Computed values

hexagonal barium manganese carbonate (BaMn(CO$_3$)$_2$) [No. 176] by r2SCAN+rVV10 -> incompressibility 80 GPa
tetragonal TiMoN [No. 109] by PET-OMat-S (machine-learned potential) -> incompressibility 203 GPa
BAlN2 [P-4m2] by DFT-PBEsol -> incompressibility 267 GPa
HoAu4 [I4/m] by DFT-PBE -> incompressibility 117 GPa
cubic Lu$_3$Fe$_5$O$_{12}$ [No. 230] by r2SCAN+U -> incompressibility 171 GPa
rhombohedral ZrHfGeN [No. 160] by PET-MAD-S 1.6 (machine-learned potential) -> incompressibility 167 GPa
CsZnMnF6 [Imma] by DFT (r2SCAN) -> incompressibility 56 GPa
β-cristobalite silica [No. 122] by PET-OMAD-S (machine-learned potential) -> incompressibility 22 GPa; vs lab value: SiO2 (amorphous, fused silica): bulk modulus = 36.9 GPa (Corning 7940)
rhombohedral sodium indate (NaInO$_2$) [No. 166], +1.2% biaxial strain parallel to (0001) by DFT-PBEsol -> incompressibility 92 GPa
cubic Rb$_4$BrF$_3$ [No. 221] by DFT-PBE -> incompressibility 18 GPa
tetragonal W$_2$Al$_3$ [No. 139] by PET-OMAD-S (machine-learned potential) -> incompressibility 158 GPa
tetragonal LaIr$_2$B$_2$ [No. 139] by DFT (r2SCAN) -> incompressibility 147 GPa